DFT results

r2SCAN meta-GGA predicts that CaCoGe in P4/nmm has a unit cell volume (Z = 2) of 114.5 Å³.

PET-OMat-S+D3(BJ) (machine-learned potential) gives HfSnO4 in P4/mmm a volume of the conventional unit cell of 65.83 Å³ and a number of formula units Z of 1.

DFT (PBEsol) predicts that CrSi2 in I4/mmm has a conventional cell volume of 69.66 Å³, a number of atoms in the cell of 6 and a volume per atom of 11.61 Å³.

r2SCAN+rVV10 gives RuOClF2 in P42/mnm a cell volume (20 atoms) of 329.2 Å³.

r2SCAN meta-GGA gives Cd6S5Se in P1 a cell volume V of 312.2 Å³ and a number of formula units Z of 1.

HSE06 hybrid DFT gives Ta2VC2 in R-3m a unit-cell volume (hexagonal axes, 15 atoms) of 175.9 Å³.

r2SCAN meta-GGA gives Mn23C6 in Fm-3m a cell volume of 1209 Å³, a number of atoms in the cell of 116 and a volume per atom of 10.42 Å³.

r2SCAN+rVV10 gives C6At6 in P21/c a unit cell volume (24 atoms) of 633.1 Å³.

MACE-MPA-0 (machine-learned potential) gives FePtB in Ima2 a conventional cell volume (12 atoms) of 131.7 Å³ and a volume per atom of 10.98 Å³.

r2SCAN+U predicts that CoWBO6 in C2 has a conventional cell volume of 1496 Å³ and a number of atoms in the cell of 144.

r2SCAN meta-GGA gives Cu2FeInS4 in I-42m a unit-cell volume of 314.6 Å³ and a number of formula units Z of 2.

PET-OMAD-S (machine-learned potential) gives K3NaCu4Mo4N8 in I-4m2 a cell volume of 633.4 Å³ and a number of formula units Z of 2.

DFT (PBE) gives perovskite cadmium metastannate a unit-cell volume (20 atoms) of 253.6 Å³ and a volume per atom of 12.68 Å³.

DFT (PBEsol) gives HgIn4P4Se in R3m a cell volume V (hexagonal axes) of 779.3 Å³ and a number of atoms in the cell of 30.

DFT (PBEsol) gives In6P3As2Sb in P-4m2 a unit cell volume (Z = 1) of 331.0 Å³.

PBE+D3(BJ) gives NaSH (sodium hydrogen sulfide) in P21/m a unit cell volume of 98.03 Å³ and a number of formula units Z of 2.

rev-vdW-DF2 gives HfS2 in P63mc a unit cell volume (Z = 2) of 133.4 Å³ and a volume per atom of 22.24 Å³.

MACE-MPA-0 (machine-learned potential) gives SrCaPbTiO6 in I-4 a unit-cell volume of 266.7 Å³ and a number of atoms in the cell of 20.

r2SCAN meta-GGA predicts that Cu4CdZnO8 in I-4 has a unit cell volume of 283.4 Å³ and a number of formula units Z of 2.

DFT-LDA predicts that KNa2As in Fm-3m has a volume of the unit cell (16 atoms) of 369.5 Å³ and a volume per atom of 23.09 Å³.

DFT (PBEsol) gives ScVFe2 in P4/mmm a volume of the unit cell (Z = 1) of 51.43 Å³ and a volume per atom of 12.86 Å³.

r2SCAN meta-GGA predicts that NaSr3RuO6 in R-3c has a cell volume V (hexagonal axes) of 924.0 Å³, a number of formula units Z of 6 and a volume per atom of 14.00 Å³.

r2SCAN meta-GGA gives NiPd2Cu in R-3m a volume of the conventional unit cell (hexagonal axes, Z = 3) of 159.2 Å³.

GFN1-xTB (tight binding) predicts that ordered In0.4Ga0.2Al0.4P in I-4m2 has a conventional cell volume (20 atoms) of 468.4 Å³.

HSE06 hybrid DFT predicts that MgHfAu2 in Fm-3m has a unit cell volume of 295.8 Å³ and a number of atoms in the cell of 16.

r2SCAN meta-GGA gives Ho2CrO6 in P21/m a volume of the unit cell of 235.1 Å³ and a number of atoms in the cell of 18.

r2SCAN meta-GGA gives Sc2Ir5GeB2 in P4/mbm a unit cell volume (20 atoms) of 268.0 Å³.

r2SCAN meta-GGA gives GeSc2Te4 in I-4m2 a unit cell volume of 409.0 Å³, a number of formula units Z of 2 and a volume per atom of 29.21 Å³.

r2SCAN+rVV10 gives half-Heusler TiPtGe in F-43m a unit cell volume of 209.4 Å³ and a number of atoms in the cell of 12.

r2SCAN+rVV10 gives YInSTe in R-3m a unit cell volume (hexagonal axes) of 705.8 Å³ and a number of formula units Z of 6.

PET-MAD-S 1.6 (machine-learned potential) gives Ti2CSn MAX phase in P63/mmc a unit cell volume (8 atoms) of 119.8 Å³.

r2SCAN meta-GGA gives Ba2AgAuBi2 in Pmmn a unit cell volume (Z = 2) of 399.6 Å³ and a volume per atom of 33.30 Å³.